HSE06 predicts that tetragonal V3 W2 [I4/mmm] has a cell volume of 140.7 Å³ and a number of atoms in the cell of 10.
PBE predicts that tetragonal S1 Ti1 [P4/nmm] (remark: doubtful) has a cell volume of 67.08 Å³ and a number of formula units Z of 2.
r2SCAN+rVV10 gives monoclinic Nb1 O5 V1 [P2_1/m] a cell volume of 163.8 Å³ and a number of atoms in the cell of 14.
r2SCAN gives orthorhombic Cd3 S2 Se1 [Immm] a cell volume of 254.0 Å³ and a number of formula units Z of 2.
r2SCAN+rVV10 predicts that orthorhombic Co1 Cs2 Pd2 S4 [Fmmm] has a cell volume (36 atoms) of 914.8 Å³.
PET-OMat-S (machine-learned potential) gives cubic Al1 C1 Nb3 [Pm-3m] a cell volume of 79.96 Å³ and a number of atoms in the cell of 5.
SevenNet-0 (machine-learned potential) gives monoclinic Ga2O3 a cell volume (Z = 4) of 219.2 Å³ and a volume per atom of 10.96 Å³.
rev-vdW-DF2 gives orthorhombic Cu1 Li3 O2 [Ibam] a cell volume (24 atoms) of 223.2 Å³ and a volume per atom of 9.300 Å³.